First-principles data

Task: estimate the r²SCAN+rVV10 result for glassy Ag$_{13}$Ge$_{16}$Te$_{71}$ (at.%) (remark: a learned potential made the glass).
Answer: vibrational contribution to the entropy at 300 K 5.93 k_B per atom and zero-point energy per atom 17.9 meV/atom